Compound, Space group, System, Functional, Remark, Result
FeOs2Be3, P63/mmc, -, DFT-r2SCAN, -, number of electrons outside the atoms per formula unit 0.29
CuZn2MnS4, I-42m, -, r2SCAN + spin-orbit coupling, -, μ₀M_spin 0.30 T
K2CeBr4Cl2, No. 12, -, r2SCAN+rVV10 shifted to the HSE06 gap, -, computed onset energy in excess of the band gap E_g 0.26 eV; direct-transition absorption onset at α = 10 × 10⁴ cm⁻¹ 3.20 eV; direct-transition absorption coefficient α(589 nm) 0.00 per μm; ideal solar cell efficiency for a 0.5 μm thick absorber with direct absorption only 5.4 %
Ca3MoO6, C2/m, holes, HSE06 + spin-orbit coupling, "The holes are so heavy that they may hop rather than move in bands, which the calculation assumes", Seebeck coefficient at 600 K and a carrier concentration of 1e+18 cm⁻³ 857 μV/K; Seebeck coefficient at 600 K and a carrier concentration of 1e+19 cm⁻³ 658 μV/K; Seebeck coefficient at 600 K and a carrier concentration of 1e+20 cm⁻³ 460 μV/K; Seebeck coefficient at 600 K and a carrier concentration of 1e+21 cm⁻³ 261 μV/K
Hf4NiPd7Al4, No. 215, -, DFT-r2SCAN, -, volume per atom 16 Å³ per atom
P-3m1 Sc2C(01-11) contact to R-3m AgInO2(01-12), -, -, r2SCAN+rVV10 with HSE06 band edges, this method failed a lab check: a barrier's change between two metals on one substrate, Schottky barrier to the conduction band -0.49 eV; Schottky barrier to the valence band 2.11 eV
Ir2S2BrCl, No. 25, -, r2SCAN+rVV10, -, electron m* (∥ b) 0.070 m_0; effective mass of electrons along the crystallographic a axis 2.4 m_0; m_e*[001] 16 m_0
CsCl-type caesium iodide, No. 221, -, r2SCAN+rVV10, -, electron density-of-states effective mass 0.96 m_0; effective DOS N_c (T = 300 K) 2.4e+19 cm^-3; splitting between the lowest and second-lowest conduction bands 0.00 eV; hole mass 1.2 m_0; hole DOS mass m_dh 3.7 m_0; effective DOS N_v (T = 300 K) 1.8e+20 cm^-3